DFT results

NpLiBr5 [C2/c] by r2SCAN+rVV10 shifted to the HSE06 gap → photon energy at which the direct absorption coefficient reaches 1 μm⁻¹ 3.12 eV, calculated E_onset − Eg 0.24 eV, photon energy at which the direct absorption coefficient reaches 10 μm⁻¹ 3.51 eV, direct absorption coefficient at 589 nm 0.00 per μm, η_max of an ideal 0.5 μm thick solar cell (direct transitions only) 3.3 %